mBEEF gives Mg3LaSc2 (space group P4/mmm) a unit cell volume (6 atoms) of 152.8 Å³ and a volume per atom of 25.47 Å³.

LAK predicts that PbGe2SSe2 (space group Imm2) has a unit-cell volume (12 atoms) of 331.6 Å³.

HSE gives BaLa3Zn2 (space group P4mm) a unit-cell volume of 205.0 Å³, a number of atoms in the cell of 6 and a volume per atom of 34.16 Å³.

SevenNet-0+D3(BJ) (machine-learned potential) gives Sc4Zr3O12 (space group R-3) a unit cell volume (hexagonal axes, 57 atoms) of 694.3 Å³.

DFT-LDA gives CuCl2 (space group Fm-3m) a conventional cell volume of 214.4 Å³ and a number of formula units Z of 4.

HSE predicts that lanthanum yttrium oxide (space group R-3) has a unit cell volume (hexagonal axes) of 3958 Å³, a number of formula units Z of 48 and a volume per atom of 16.49 Å³.

optB88-vdW predicts that LiNCO (space group R3m) has a conventional cell volume (hexagonal axes) of 130.5 Å³, a number of formula units Z of 3 and a volume per atom of 10.88 Å³.

MACE-MPA-0 (machine-learned potential) predicts that Mg3CdBeSeTe4 (space group Cm) has a unit-cell volume (Z = 2) of 618.3 Å³.

r²SCAN gives strontium nitride iodide (space group R-3m) a conventional cell volume (hexagonal axes, 12 atoms) of 324.6 Å³ and a volume per atom of 27.05 Å³.

GGA-PBEsol gives InGaB3N5 (space group Cm) a volume of the unit cell of 166.5 Å³, a number of formula units Z of 2 and a volume per atom of 8.323 Å³.

r²SCAN predicts that Na2Nb2SeS5 (space group Cm) has a unit cell volume of 399.0 Å³ and a number of formula units Z of 2.

GGA-PBEsol predicts that half-Heusler TiIrAs (space group F-43m) has a volume of the conventional unit cell of 202.8 Å³, a number of atoms in the cell of 12 and a volume per atom of 16.90 Å³.